Calculated properties

Compound  Symmetry  Case  Method  Result
Zr3Ge  P42/n  at 600 K  r2SCAN  cubic anharmonicity of the forces at classical thermal amplitudes as a percentage of the harmonic term 20; percent 4-phonon contribution to τ⁻¹ of heat-carrying phonons 8; off-diagonal contribution to lattice thermal conductivity in percent 15
ZnTa2O6  P321  at 600 K  r2SCAN  cubic anharmonicity of the forces at classical thermal amplitudes as a percentage of the harmonic term 21; percent 4-phonon contribution to τ⁻¹ of heat-carrying phonons 11; off-diagonal contribution to lattice thermal conductivity in percent 36
KScSeTe  R3m  at a temperature of 600 K  r2SCAN+rVV10  cubic anharmonicity of the forces at classical thermal amplitudes as a percentage of the harmonic term 29; percent 4-phonon contribution to τ⁻¹ of heat-carrying phonons 14; off-diagonal contribution to lattice thermal conductivity in percent 9
calcium gallium oxide (CaGa2O4)  P2_1/c  at a temperature of 300 K  r2SCAN  cubic anharmonicity of the forces at classical thermal amplitudes as a percentage of the harmonic term 17; percent 4-phonon contribution to τ⁻¹ of heat-carrying phonons 19; off-diagonal contribution to lattice thermal conductivity in percent 33
barium neodymium gallium oxide (BaNdGaO4)  P2_12_12_1  at a temperature of 600 K  r2SCAN  cubic anharmonicity of the forces at classical thermal amplitudes as a percentage of the harmonic term 23; percent 4-phonon contribution to τ⁻¹ of heat-carrying phonons 10; off-diagonal contribution to lattice thermal conductivity in percent 35
Bi3CoO7  Ama2  at 300 K  r2SCAN+U  cubic anharmonicity of the forces at classical thermal amplitudes as a percentage of the harmonic term 15; percent 4-phonon contribution to τ⁻¹ of heat-carrying phonons 6; off-diagonal contribution to lattice thermal conductivity in percent 21
Be3Mn4Si3O12S  P-43n  at 300 K  r2SCAN+U  cubic anharmonicity of the forces at classical thermal amplitudes as a percentage of the harmonic term 15; percent 4-phonon contribution to τ⁻¹ of heat-carrying phonons 5; off-diagonal contribution to lattice thermal conductivity in percent 4
Cs3Ba2USe6  C2/m  at 300 K  r2SCAN+rVV10  cubic anharmonicity of the forces at classical thermal amplitudes as a percentage of the harmonic term 22; percent 4-phonon contribution to τ⁻¹ of heat-carrying phonons 14; off-diagonal contribution to lattice thermal conductivity in percent 10
Sr2CuTeO6  I4/m  at 300 K  r2SCAN  cubic anharmonicity of the forces at classical thermal amplitudes as a percentage of the harmonic term 16; percent 4-phonon contribution to τ⁻¹ of heat-carrying phonons 14; off-diagonal contribution to lattice thermal conductivity in percent 14
silver titanium fluoride (AgTiF6)  P-1  at a temperature of 300 K  r2SCAN  cubic anharmonicity of the forces at classical thermal amplitudes as a percentage of the harmonic term 22; percent 4-phonon contribution to τ⁻¹ of heat-carrying phonons 26; off-diagonal contribution to lattice thermal conductivity in percent 20
LuYO2(O2)  Cm  at 600 K  r2SCAN  cubic anharmonicity of the forces at classical thermal amplitudes as a percentage of the harmonic term 25; percent 4-phonon contribution to τ⁻¹ of heat-carrying phonons 6; off-diagonal contribution to lattice thermal conductivity in percent 4
Ag3Bi3MnSe8  R-3m  at 300 K  r2SCAN+rVV10  cubic anharmonicity of the forces at classical thermal amplitudes as a percentage of the harmonic term 24; percent 4-phonon contribution to τ⁻¹ of heat-carrying phonons 11; off-diagonal contribution to lattice thermal conductivity in percent 39
bismuth chromium selenide (BiCrSe3)  P2_1/m  at a temperature of 300 K  r2SCAN+rVV10  cubic anharmonicity of the forces at classical thermal amplitudes as a percentage of the harmonic term 18; percent 4-phonon contribution to τ⁻¹ of heat-carrying phonons 5; off-diagonal contribution to lattice thermal conductivity in percent 2
MgO6PdTe  P-31c  at a temperature of 600 K  r2SCAN  cubic anharmonicity of the forces at classical thermal amplitudes as a percentage of the harmonic term 18; percent 4-phonon contribution to τ⁻¹ of heat-carrying phonons 9; off-diagonal contribution to lattice thermal conductivity in percent 6
CdO6P2  C2/c  at a temperature of 300 K  r2SCAN  cubic anharmonicity of the forces at classical thermal amplitudes as a percentage of the harmonic term 13
MoSe2Te2W  P3m1  at a temperature of 600 K  r2SCAN+rVV10  cubic anharmonicity of the forces at classical thermal amplitudes as a percentage of the harmonic term 19; percent 4-phonon contribution to τ⁻¹ of heat-carrying phonons 5; off-diagonal contribution to lattice thermal conductivity in percent 0.00